Simulation summary

r²SCAN predicts that cadmium germanium phosphide chalcopyrite has a splitting between the top two valence bands at the VBM of 0.23 eV.